At the r2SCAN level, Al3 Ir2 Rh1 (space group Cmmm, orthorhombic) (-2% biaxial strain in the (001) plane) shows a longest distance from Ir to its first shell of neighbours of 2.590 Å and a strain normal to the (001) plane of 2.635 %.